Computed values

DFT (r2SCAN) run on MgLa2FeS6 (R-3) (remark: another spin order may be lower) finished: total magnetic moment = 4.03 μB/formula unit
DFT (r2SCAN) run on BaCu5S4 (I-4m2) finished: total magnetic moment = 0.00 μB/formula unit
DFT (r2SCAN) run on Zr2BeAs (P21/m) finished: total magnetic moment = 0.00 μB/formula unit
DFT (r2SCAN) run on Ti2Ni3Be (P63/mmc) finished: total magnetic moment = 1.64 μB/formula unit
r2SCAN+rVV10 run on Sr2SbH (P4/mmm) finished: total magnetic moment = 0.00 μB/formula unit
vdW-DF2 run on Na2Ti2Sb2O (I4/mmm) (remark: in its own antiferromagnetic order) finished: total magnetic moment = 0.00 μB/formula unit
DFT (r2SCAN) run on KSc30Se45 (C2/m) finished: total magnetic moment = 0.00 μB/formula unit
DFT (r2SCAN) run on Zr5B3 (I4/mcm) finished: total magnetic moment = 2.57 μB/formula unit
DFT (r2SCAN) run on Cu2NiO3 (Pmmn) finished: total magnetic moment = 0.00 μB/formula unit
DFT-LDA run on Ti2V2W2Zn (I4/mmm) finished: total magnetic moment = 0.00 μB/formula unit
DFT (r2SCAN) run on Heusler Au2MnIn (remark: the magnetic order is undecided) finished: total magnetic moment = 4.27 μB/formula unit
r2SCAN+rVV10 run on K5InSe4 (Pmn21) finished: total magnetic moment = 0.00 μB/formula unit
r2SCAN+U run on TlNpSn2I8 (P2/m) finished: total magnetic moment = 4.00 μB/formula unit
DFT (r2SCAN) run on MnPd2Zn (I4/mmm) finished: total magnetic moment = 0.00 μB/formula unit
DFT (r2SCAN) run on Mn3Zn (Cmcm) finished: total magnetic moment = 3.8 μB/formula unit
r2SCAN+U run on CrPaAsO6 (P-31c) finished: total magnetic moment = 2.13 μB/formula unit
rVV10 run on Mn3O4 (I41/amd) (remark: in its own antiferromagnetic order) finished: total magnetic moment = 0.00 μB/formula unit
DFT (r2SCAN) run on Li2MgFeH6 (P-3m1) finished: total magnetic moment = 0.00 μB/formula unit
DFT (r2SCAN) run on Pt4SnSi3 (P21) finished: total magnetic moment = 0.00 μB/formula unit
DFT (r2SCAN) run on CoNi4Au3 (Cmmm) (remark: another spin order may be lower) finished: total magnetic moment = 4.58 μB/formula unit
DFT (r2SCAN) run on AgFeSe2 (Pna21) finished: total magnetic moment = 0.00 μB/formula unit
hybrid DFT (HSE06) run on MgZn2Te3 (Cc) finished: total magnetic moment = 0.00 μB/formula unit
DFT (r2SCAN) run on CaTi6C3O6 (P-31m) finished: total magnetic moment = 0.00 μB/formula unit
HSEsol run on scheelite-type hafnium germanate finished: total magnetic moment = 0.00 μB/formula unit
DFT (r2SCAN) run on Hf2Ni6Pt (C2/m) finished: total magnetic moment = 0.00 μB/formula unit
DFT (r2SCAN) run on MgIrO4 (Pnc2) finished: total magnetic moment = 0.00 μB/formula unit
r2SCAN+rVV10 run on HgCd2SeS2 (Cmc21) finished: total magnetic moment = 0.00 μB/formula unit
DFT (r2SCAN) run on Tl2CrNpO8 (Cmmm) finished: total magnetic moment = 0.00 μB/formula unit
hybrid DFT (HSE06) run on Co8AgPd (C2/m) (remark: doubtful: the cell isn't fully relaxed; another spin order may be lower) finished: total magnetic moment = 16.79 μB/formula unit
DFT (r2SCAN) run on LaScGe2O7 (C2) finished: total magnetic moment = 0.00 μB/formula unit
WC run on ZnMnTe2 (Cm) finished: total magnetic moment = 0.00 μB/formula unit
r2SCAN+rVV10 run on cesium strontium fluoride (Pnma) finished: total magnetic moment = 0.00 μB/formula unit